Simulation summary

Crystal & Symmetry & Method & Result \\
\hline
CoHoSi2 & Cmcm & r²SCAN & elongation of the Wulff shape 1.1; Wulff shape flatness 1; area fraction of the dominant facet family in the Wulff shape 32 %; weighted surface energy γ̄ (Wulff shape) 1.63 J m⁻²; 5 nm particle formation energy -0.559 eV atom⁻¹; equilibrium morphology sphericity 0.96 \\
CsHf6Zr3N12 & P-31m & r²SCAN & elongation of the Wulff shape 1; Wulff shape flatness 6.25; area fraction of the dominant facet family in the Wulff shape 75 %; weighted surface energy γ̄ (Wulff shape) 0.51 J m⁻²; 5 nm particle formation energy -1.535 eV atom⁻¹; equilibrium morphology sphericity 0.56 \\
Ge2Hf & Cmcm & r²SCAN & elongation of the Wulff shape 1.07; Wulff shape flatness 1.221; area fraction of the dominant facet family in the Wulff shape 29 %; weighted surface energy γ̄ (Wulff shape) 1.19 J m⁻²; 5 nm particle formation energy -0.311 eV atom⁻¹; equilibrium morphology sphericity 0.94 \\
S2SeZr2 & C2/m & r2SCAN+rVV10 & elongation of the Wulff shape 1.01; Wulff shape flatness 1.169; area fraction of the dominant facet family in the Wulff shape 50 %; weighted surface energy γ̄ (Wulff shape) 0.74 J m⁻²; 5 nm particle formation energy -1.649 eV atom⁻¹; equilibrium morphology sphericity 0.87 \\
NiPt3Si4 & P21/m & r²SCAN & elongation of the Wulff shape 1.09; Wulff shape flatness 1.08; area fraction of the dominant facet family in the Wulff shape 19 %; weighted surface energy γ̄ (Wulff shape) 1.397 J m⁻²; 5 nm particle formation energy -0.476 eV atom⁻¹; equilibrium morphology sphericity 0.95 \\
Ge3Sc4 & I-43d & r²SCAN & elongation of the Wulff shape 1; Wulff shape flatness 1; weighted surface energy γ̄ (Wulff shape) 1.46 J m⁻²; 5 nm particle formation energy -0.705 eV atom⁻¹; equilibrium morphology sphericity 0.98; area fraction of {100} facets in the Wulff shape 18.6 % \\
rock-salt SrO & Fm-3m & r²SCAN & elongation of the Wulff shape 1; Wulff shape flatness 1; area fraction of the dominant facet family in the Wulff shape 100 %; weighted surface energy γ̄ (Wulff shape) 0.624 J m⁻²; 5 nm particle formation energy -2.876 eV atom⁻¹; equilibrium morphology sphericity 0.81 \\